Computed values

| Compound | Space group | System | Method | ΔEf [eV/atom] |
|---|---|---|---|---|
| Al2InGa | P4/mmm | - | PBEsol | 0.10 |
| Hf2Rh5Ga | Pbam | - | r2SCAN | -0.96 |
| CaGaNbO5 | C2/c, monoclinic | - | r2SCAN | -2.83 |
| vanadium(IV) telluride (VTe2) | P-3m1, trigonal | - | rVV10 | -0.23 |
| CaRuO5 | P6_3/mmc, hexagonal | - | r2SCAN | -1.33 |
| Sr2Rh4Sn3Bi | P-4m2, tetragonal | - | r2SCAN | -0.61 |
| MgW0.5Mo0.5O4 | P2/c | random alloy | r2SCAN | -2.57 |
| Hf2OsIn3 | P6_3/mmc, hexagonal | - | HSE06 | -0.04 |